First-principles data

Q: What does r²SCAN with HSE06 band edges give for a ruthenium vacancy (V_Ru) in monoclinic RuAsSe (P2₁, #4) (site 2a at 0.22 0.5 0.96) (remark: further charges may be stable)?
A: The 300 K emission peak width (FWHM) for capture of a CBM electron by the 0 charge state is 0.18 eV.

Q: What does r²SCAN+rVV10 with HSE06 band edges give for arsenic on the selenium site (As_Se) in rhombohedral CuAlP₂Se₆ (R3, #146) (site 9b at 0.03 0.65 0.98)?
A: The photoluminescence linewidth at 300 K for recombination of a valence-band hole with the defect in charge state -1 is 0.35 eV.

Q: What does r²SCAN with HSE06 band edges give for magnesium on the aluminum site (Mg_Al) in rhombohedral ZnAl₁₀O₁₆ (R3m, #160) (site 3a at 0 0 0.62) (remark: further charges may be stable)?
A: The 300 K emission peak width (FWHM) for capture of a CBM electron by the 0 charge state is 0.79 eV.

Q: What does r²SCAN with HSE06 band edges give for a native oxygen interstitial (Oᵢ) in orthorhombic Ba(NO₃)Cl (Pnma, #62) (remark: further charges may be stable)?
A: The 300 K emission peak width (FWHM) for capture of a CBM electron by the +1 charge state is 0.60 eV.

Task: estimate the r²SCAN with HSE06 band edges result for an oxygen vacancy (V_O) in monoclinic Sr₄O(SeO₃)Se₂ (Pm, #6) (site 1a at 0.88 0 0.59) (remark: further charges may be stable).
Answer: photoluminescence linewidth at 300 K for recombination of a valence-band hole with the defect in charge state -2 0.53 eV

Q: What does r²SCAN with HSE06 band edges give for a germanium-on-phosphorus antisite (Ge_P) in chalcopyrite BeGeP₂?
A: The 300 K emission peak width (FWHM) for capture of a CBM electron by the 0 charge state is 0.30 eV.

Task: estimate the r²SCAN with HSE06 band edges result for cobalt on the vanadium site (Co_V) in triclinic CaBi₆V₄O₂₀ (P1̄, #2) (site 2i at 0.34 0.38 0.25).
Answer: photoluminescence linewidth at 300 K for recombination of a valence-band hole with the defect in charge state -2 0.56 eV

Q: What does r²SCAN with HSE06 band edges give for Ba on Cs's site in Cs3LiTi7O16 (P1) (site 1a at 0.69 0.32 1.02) (remark: further charges may be stable)?
A: The photoluminescence linewidth at 300 K for recombination of a valence-band hole with the defect in charge state 0 is 0.66 eV.